Calculated properties

formula  system  functional  (S²σ/τ)_max at T = 300 K [×10¹⁰ W/(m K² s)]  (S²σ/τ)_max at T = 600 K [×10¹⁰ W/(m K² s)]  (S²σ/τ)_max at T = 900 K [×10¹⁰ W/(m K² s)]
rhombohedral CdO<sub>3</sub>Ti  hole transport  HSE06 + SOC  49  65  66